Calculated properties

Formula, Space group, Method, Result
BaMo3Te3, P63/m, r²SCAN+D3(BJ), cell volume (Z = 2) 361.3 Å³
ordered In0.75Ga0.25Te, "I-42m, no. 121", r²SCAN+rVV10, cell volume V (16 atoms) 495.8 Å³; volume per atom 30.99 Å³
DyTl3, "Pm-3m, no. 221", r²SCAN, volume of the conventional unit cell 105.1 Å³; number of atoms in the cell 4; volume per atom 26.28 Å³
U3Mn2FeGe3, "Imm2, no. 44", r²SCAN, unit cell volume 705.2 Å³; number of formula units Z 4
Ga3GeS3, "R-3m, no. 166", r²SCAN+D4, "cell volume V (hexagonal axes, 42 atoms) 921.1 Å³; volume per atom 21.93 Å³"
Y2Cu2Te, "P-6m2, no. 187", PBEsol, unit-cell volume 111.8 Å³; number of formula units Z 1
LiNiO2, "P21/c, no. 14", PBEsol, cell volume 66.47 Å³; number of atoms in the cell 8; volume per atom 8.309 Å³
LiMnCrF6, "P321, no. 150", r²SCAN+U, conventional cell volume (27 atoms) 307.5 Å³
La4Co2Rh, I-42d, r²SCAN, unit cell volume (Z = 4) 685.7 Å³
BaZrN2, P4/nmm, PBEsol, unit cell volume (Z = 2) 142.4 Å³
WTi2VO8, "C222, no. 21", PBEsol, cell volume V 272.9 Å³; number of atoms in the cell 24
SrLaAgIn, F-43m, HSE06, cell volume V 494.3 Å³; number of atoms in the cell 16